Computed values

| compound | space group | case | method | remark | result |
|---|---|---|---|---|---|
| Zr₄CN₃ | #194 | dilute limit of Cu doping | DFT-r2SCAN | - | Cu solution enthalpy 1.51 eV; E_sol(Cu) at the solubility limit 1.62 eV; misfit volume of Cu 8.9 Å3; excess of the dissolution enthalpy at saturation over its element-referenced value 0.11 eV |
| AlRu₃La₃ | #63 | - | DFT-r2SCAN | - | lightness in the CIE L*a*b* color space 81; CIELAB a* 0.00; b* value 0.00; chroma (C*_ab) 0.00 |
| HfFeRuGa | I-4m2 | - | DFT-r2SCAN | - | average volume per atom 15 A^3/atom |
| MnLaCsTe₃ | #63 | - | r2SCAN+rVV10 | - | E(VB) − E(VB−1) in the spin channel of the valence-band maximum 0.00 eV |
| ScY₅N₆ (131) surface | #12 | atoms: as cut | band alignment in G0W0 (on r2SCAN's bands) | - | E_vac − E_VBM at the G0W0 level 4.32 eV; surface electron affinity from one-shot GW 3.20 eV |
| AgZrHf | #129 | - | HSE03 | - | average volume per atom 21 A^3/atom |
| HfO₂ | #29 | defect pair of Sr on the Hf site and Sr on the Hf site (SrHf–SrHf) | DFT-r2SCAN | the host may rearrange around Sr_Hf–Sr_Hf(+2) | ε(2+/0) − E_v -0.14 eV |
| C₆H₃B₃F₉K₃ | #2 | - | r2SCAN+rVV10 | - | elastic tensor component C45 -0.8 GPa; elastic tensor component C46 -4.0 GPa; elastic tensor component C56 2.9 GPa |
| AuMgRbSe₂ | #67 | - | r2SCAN+rVV10 | - | hull distance 0.0 meV/atom; crystal binding energy relative to isolated atoms 3.46 eV per atom; D_calc 5.59 g/cm^3; SOC-corrected formation energy -1.076 eV per atom |
| HfPt₃/4H-SiC(000-1) | - | - | DFT-r2SCAN | - | interfacial energy 1.46 J m-2 |
| SnPd₂La₂ | #71 | - | DFT-r2SCAN | - | reflection dip wavelength λ_dip 390 nm; dip reflectivity R_dip 37 % |
| Ni₃Sr₂Si₂ | #51 | - | DFT-r2SCAN | - | magnetization M 0.0 Bohr magnetons per atom |
| TaAuO₄ | #51 | - | DFT-r2SCAN | - | D_calc 8.77 g/cm^3; crystal binding energy relative to isolated atoms 5.63 eV per atom |
| Ru₂CeCP | #63 | - | DFT-r2SCAN | metallic, and in good metals electrons carry most of the heat | bulk modulus divided by modulus of rigidity 2.26; longitudinal acoustic velocity 5.95 km s⁻¹; transverse acoustic velocity 3.14 km s⁻¹; average sound velocity 3.51 km s⁻¹; θ_D 423 K; κ_ph,min 1.1 W/m-K |
| BiTaO₅ | #15 | - | r2SCAN+D3(BJ) | - | m_e* 1.16 m₀ |
| In₄SbAs₃ | #215 | - | r2SCAN+rVV10 | - | average net Bader charge per In atom 0.76 e; average net Bader charge per Sb atom -0.56 e; average net Bader charge per As atom -0.82 e |